Simulation summary

When the monoclinic Nd3MoCr2B12(22-3) surface [#12] is calculated with DFT (r2SCAN), the surface energy γ is 2.34 J m-2.
We ran DFT (r2SCAN) on the (021) surface of Co3NiAlSi3 [P1] (no spin) and found that its surface energy γ is 2.14 J m-2.